Computed values

[DFT (r2SCAN)] Ga3AlSb4 [P-4m2]: unit cell volume = 231.9 Å³, number of formula units Z = 1
[DFT (r2SCAN)] AlIn [P4/mmm]: unit cell volume = 42.45 Å³, number of formula units Z = 1
[DFT (LDA)] PbNbNO2 [P4/mmm]: unit cell volume (Z = 1) = 64.68 Å³
[r²SCAN+rVV10] CsMnBi [P4/nmm]: unit cell volume = 210.9 Å³, number of formula units Z = 2
[PET-MAD-S 1.6+D3(BJ) (machine-learned potential)] In7P3Sb4 [R3m]: unit cell volume (hexagonal axes) = 1273 Å³, number of atoms in the cell = 42
[DFT (r2SCAN)] TiFe2Co5 [P4/mmm]: unit cell volume (8 atoms) = 93.92 Å³
[RPBE] double perovskite Ca2AlNbO6: unit cell volume (20 atoms) = 232.8 Å³
[DFT (r2SCAN)] Cs2BiH [Cmcm]: unit cell volume (16 atoms) = 667.7 Å³
[MACE-MPA-0+D3(BJ) (machine-learned potential)] Pb2HfZrO6 [P4/mmm]: unit cell volume = 144.1 Å³, number of formula units Z = 1
[DFT (PBEsol)] FeB-type YNi [Pnma]: unit cell volume = 154.5 Å³, number of formula units Z = 4
[SOGGA] Sc2YAl2N5 [R3m]: unit cell volume (hexagonal axes, 30 atoms) = 317.9 Å³
[DFT (r2SCAN)] Cu2HgGeTeS3 [Cm]: unit cell volume (Z = 2) = 350.6 Å³, volume per atom = 21.91 Å³
[DFT (r2SCAN)] AuMoN [P4mm]: unit cell volume (72 atoms) = 1002 Å³, volume per atom = 13.91 Å³
[hybrid DFT (HSE06)] geikielite (MgTiO3) [R-3]: unit cell volume (hexagonal axes, Z = 6) = 305.4 Å³, volume per atom = 10.18 Å³
[AM05] VSnS4 [Cmmm]: unit cell volume = 247.7 Å³, number of formula units Z = 2, volume per atom = 20.64 Å³
[SevenNet-0 (machine-learned potential)] W2Ta3 [C2/m]: unit cell volume (Z = 2) = 173.8 Å³
[SevenNet-l3i5 (machine-learned potential)] BaSrHfZrO6 [F-43m]: unit cell volume = 592.5 Å³, number of formula units Z = 4
[WC] Mo3Bi [Pm-3n]: unit cell volume = 138.9 Å³, number of formula units Z = 2
[vdW-DF-C09] γ′-Ni4N: unit cell volume = 50.05 Å³, number of formula units Z = 1
[DFT (r2SCAN)] Nb2Re3 [C2/m]: unit cell volume = 158.7 Å³, number of formula units Z = 2, volume per atom = 15.87 Å³
[PET-OMAD-S (machine-learned potential)] InAlMo2O8 [P-3m1]: unit cell volume = 192.5 Å³, number of formula units Z = 1
[r²SCAN+rVV10] MnCo2Ni [P4/mmm] (remark: not the ground state; doubtful): unit cell volume (4 atoms) = 40.21 Å³
[DFT (PBEsol)] LiMgCuSn [F-43m]: unit cell volume = 260.8 Å³, number of atoms in the cell = 16
[DFT (PBEsol)] Sr2GeO4 [Ama2]: unit cell volume (28 atoms) = 428.0 Å³, volume per atom = 15.29 Å³
[DFT (PBE)] ScZn3 [P63/mmc]: unit cell volume (Z = 2) = 132.9 Å³, volume per atom = 16.61 Å³
[GFN1-xTB (tight binding)] 4H-Ge: unit cell volume (8 atoms) = 194.9 Å³
[PET-OMat-S (machine-learned potential)] PtNi [P-6m2]: unit cell volume (Z = 1) = 27.06 Å³
[B3LYP] KB3O5 [P21/c]: unit cell volume = 1356 Å³, number of formula units Z = 12
[r²SCAN+rVV10] Al4SiS8 [F-43m]: unit cell volume (52 atoms) = 939.6 Å³, volume per atom = 18.07 Å³
[rigid-ion Morse (force field)] Sr2ZrTiO6 [I4/m]: unit cell volume = 262.0 Å³, number of formula units Z = 2
[r²SCAN+rVV10] La3SiCl3 [I4132]: unit cell volume = 1678 Å³, number of atoms in the cell = 56
[r²SCAN+rVV10] ZrNI [R-3m]: unit cell volume (hexagonal axes, 18 atoms) = 378.9 Å³, volume per atom = 21.05 Å³